Simulation summary

When anti-Ruddlesden–Popper Ca$_{4}$As$_{2}$O is calculated with DFT-PBEsol, the unit cell volume (14 atoms) is 311.1 Å³.
We ran DFT (r2SCAN) on orthorhombic Sc$_{2}$ZrNiAu$_{2}$Al$_{3}$ [Amm2, orthorhombic] and found that its volume of the unit cell is 316.4 Å³ and its number of atoms in the cell is 18.
When tetragonal RbPb$_{2}$Br$_{5}$ [I4/mcm, tetragonal] is calculated with RPBE, the cell volume (Z = 4) is 1289 Å³.
We ran r2SCAN+U on monoclinic BaCu$_{2}$(TeO$_{3}$)$_{2}$Cl$_{2}$ [P2$_{1}$, monoclinic] and found that its conventional cell volume (Z = 2) is 458.6 Å³.
We ran DFT-PBE on tetragonal Hf$_{2}$NbTiO$_{8}$ [P$\bar{4}$m2, tetragonal] and found that its unit-cell volume is 130.1 Å³ and its number of atoms in the cell is 12.
When NaFeF3 [Cmcm] is calculated with MACE-MPA-0 (machine-learned potential) (remark: doubtful: it relaxed to a cell whose proportions differ from the given one's by over 8%), the unit-cell volume (20 atoms) is 255.7 Å³.
We ran DFT (r2SCAN) on Hf2CS [R3m] and found that its unit cell volume (hexagonal axes) is 178.1 Å³ and its number of atoms in the cell is 12.
We ran RPBE on BaSO4 [Pnma] and found that its unit cell volume (Z = 4) is 385.0 Å³.
When LuCuCd [P63/mmc] is calculated with r2SCAN+SOC, the conventional cell volume (Z = 2) is 118.7 Å³.
We ran DFT (r2SCAN) on rhombohedral TbTaC$_{2}$ [R$\bar{3}$m, rhombohedral] and found that its unit cell volume (hexagonal axes) is 159.1 Å³ and its number of atoms in the cell is 12.
When hexagonal Ti$_{3}$O [P6$_{3}$22, hexagonal] is calculated with DFT (r2SCAN), the unit-cell volume is 108.3 Å³ and the number of atoms in the cell is 8.
When InCu [P63/mmc] is calculated with hybrid DFT (HSE06), the cell volume is 76.89 Å³ and the number of atoms in the cell is 4.
When tetragonal BaTiO3 [P4mm] is calculated with DFT (LDA), the cell volume V is 62.19 Å³ and the number of formula units Z is 1.
We ran r2SCAN+rVV10 on Nb2MoRu [P4/mmm] and found that its conventional cell volume is 64.61 Å³ and its number of atoms in the cell is 4.
When Sc2Ti2Se7 [C2/m] is calculated with vdW-DF2, the volume of the unit cell (Z = 2) is 652.1 Å³.
We ran r2SCAN+rVV10 on tetragonal Hg$_{2}$GeSiAs$_{4}$ [I$\bar{4}$, tetragonal] and found that its unit cell volume (16 atoms) is 391.2 Å³.
When monoclinic Mg$_{2}$ZnC$_{3}$N$_{6}$ [C2/m, monoclinic] is calculated with DFT (r2SCAN), the unit cell volume (24 atoms) is 257.8 Å³.
We ran r2SCAN+U on orthorhombic AlMoO$_{4}$ [Cmmm, orthorhombic] and found that its cell volume V (Z = 2) is 120.0 Å³ and its volume per atom is 10.00 Å³.
We ran DFT (r2SCAN) on Ba2NiPdO6 [R3] and found that its cell volume V (hexagonal axes) is 439.4 Å³ and its number of atoms in the cell is 30.
When orthorhombic Nb$_{8}$AsP$_{7}$ [Cmm2, orthorhombic] is calculated with hybrid DFT (HSE06), the volume of the unit cell is 506.9 Å³ and the number of formula units Z is 2.
When hexagonal GeSe [P6$_{3}$mc, hexagonal] is calculated with hybrid DFT (HSE06), the unit cell volume (4 atoms) is 140.6 Å³ and the volume per atom is 35.16 Å³.
When tetragonal CaAg$_{2}$SnPo$_{4}$ [I$\bar{4}$2m, tetragonal] is calculated with r2SCAN+rVV10, the unit cell volume is 613.3 Å³ and the number of atoms in the cell is 16.
When cubic HfFeCu$_{4}$ [F$\bar{4}$3m, cubic] is calculated with DFT (r2SCAN), the volume of the conventional unit cell is 317.7 Å³ and the number of atoms in the cell is 24.
We ran SG4 on orthorhombic Mg$_{2}$La$_{3}$Ga [Cmmm, orthorhombic] and found that its cell volume is 339.6 Å³ and its number of formula units Z is 2.
We ran OFR2 on orthorhombic Zn$_{2}$HgSe$_{3}$ [I2$_{1}$2$_{1}$2$_{1}$, orthorhombic] and found that its unit cell volume is 526.5 Å³ and its number of atoms in the cell is 24.
We ran r2SCAN+D4 on monoclinic (POCl$_{3}$)(P$_{4}$O$_{9}$) [Cm, monoclinic] and found that its unit cell volume (36 atoms) is 637.2 Å³.
When MnAl2O4 [I-4] is calculated with DFT (r2SCAN), the unit cell volume is 175.1 Å³ and the number of formula units Z is 2.
When monoclinic Na$_{2}$LaLuS$_{4}$ [C2/m, monoclinic] is calculated with DFT-PBE, the unit cell volume (16 atoms) is 382.1 Å³.
When t-ZrO$_{2}$ is calculated with SevenNet-0 (machine-learned potential), the volume of the conventional unit cell (Z = 2) is 70.51 Å³.
We ran B3LYP on tetragonal Cr$_{5}$Si$_{3}$ and found that its unit cell volume is 445.1 Å³ and its number of atoms in the cell is 32.
We ran SevenNet-0 (machine-learned potential) on trigonal Be$_{4}$CdS$_{5}$ [P3m1, trigonal] and found that its unit cell volume is 327.5 Å³ and its number of atoms in the cell is 20.
When orthorhombic Mg$_{56}$Si$_{7}$N$_{48}$Te [F222, orthorhombic] is calculated with DFT (r2SCAN), the unit cell volume (Z = 4) is 5143 Å³ and the volume per atom is 11.48 Å³.